First-principles data

RuAl (110) in contact with Zr-terminated CaZrO3 (010)
functional: r2SCAN+rVV10 with HSE06 band edges
n-SBH: 2.07 eV